Computed values

FeGaPd$_6$ (#123) | r²SCAN | iron electric field gradient (V$_{zz}$) 0.73 ×10²¹ V/m² | Fe-site field-gradient asymmetry parameter 0.00 | gallium electric field gradient (V$_{zz}$) -0.13 ×10²¹ V/m² | Ga-site field-gradient asymmetry parameter 0.00 | size of the Ga NMR quadrupolar coupling C$_Q$ 0.533 MHz | maximum gallium nuclear quadrupole resonance (NQR) frequency 0.266 MHz
Cu$_3$LiTe$_4$Ti (#215) | r²SCAN | shear modulus 17 GPa | elastic modulus 45 GPa
Pd$_9$Ta$_2$Te (#123) | r²SCAN | wavelength of the dip in R(λ) 440 nm | reflectivity at the dip 54 %
AgAlBr$_6$Rb$_2$ (#225) | r²SCAN | volume 30.5 A^3/atom
yttrium aluminum garnet (Al$_5$O$_{12}$Y$_3$), Mo on the Al site, Wyck. 16a, frac. coords. 0 0 0 | DD-RSH-CAM | zero-phonon line for hole capture in charge state 0 4.38 eV | average phonon energy for hole capture in charge state 0 82 meV | PL peak position for radiative hole capture by the 0 charge state 3.20 eV
LiCu₂BP₂O₈(OH)₂ (C2/c) | r2SCAN+U | boron electric field gradient (V$_{zz}$) -0.28 ×10²¹ V/m² | B-site field-gradient asymmetry parameter 0.97 | size of the B NMR quadrupolar coupling C$_Q$ 0.278 MHz | maximum boron nuclear quadrupole resonance (NQR) frequency 0.159 MHz | phosphorus electric field gradient (V$_{zz}$) 2.39 ×10²¹ V/m² | P-site field-gradient asymmetry parameter 0.34
CaK$_2$O$_8$Zr$_3$ (#160) | r2SCAN shifted to the HSE06 gap | direct absorption onset at α = 1 μm⁻¹ 5.93 eV | theoretical onset energy in excess of the band gap E$_g$ 0.13 eV | direct absorption onset at α = 10 μm⁻¹ 6.16 eV | direct contribution to the absorption coefficient at 589 nm 0.00 per μm | limiting efficiency of a 0.5-micrometre-thick solar cell based on the direct absorption spectrum 0.0 %
Al$_3$AuGe$_2$Sc$_3$ (#189) | r²SCAN | absorptive part ε$_2$ of the interband dielectric function averaged from 800 to 2500 nm 28
Au$_3$O (#162) | HSE | electronic density of states near the Fermi level (within about 0.2 eV) 0.164 states/eV per atom
C12H11N3O5 (P21) | r2SCAN+rVV10 | average C Bader charge 0.35 e | average H Bader charge 0.27 e | average O Bader charge -0.95 e | average N Bader charge -0.80 e
VRh$_3$(100)/Nb$_3$Au(100) interface | r2SCAN+rVV10 | work of separation (WoS) 5.18 J/m^2 | shortest interatomic distance across the interface 2.56 Å | work function of VRh$_3$ minus that of Nb$_3$Au 0.51 eV
Ag(111) on SnO$_2$(110) | r2SCAN+rVV10 | interfacial separation 1.83 Å
IrMgSr$_2$ (#160) | r2SCAN+rVV10 | R(450 nm) 50 % | R(550 nm) 46 % | R(633 nm) 54 % | R(650 nm) 53 %
ClNa$_3$ (#123) | r2SCAN+rVV10 (remark: elastically unstable) | elastic modulus c$_{11}$ 38.8 GPa | elastic modulus c$_{12}$ 1.8 GPa | elastic modulus c$_{13}$ 4.1 GPa | elastic modulus c$_{33}$ 24.5 GPa | elastic modulus c$_{44}$ 4.4 GPa | elastic modulus c$_{66}$ -0.6 GPa
Ag$_4$Ge$_2$Sc$_3$Si$_2$ (#71) | r²SCAN | elastic modulus c$_{44}$ 56.9 GPa | elastic modulus c$_{55}$ 44.6 GPa | elastic modulus c$_{66}$ 71.5 GPa
Sr3CaSe4 (Cmmm) | r2SCAN+rVV10 | magnetic moment per atom 0.00 Bohr magnetons per atom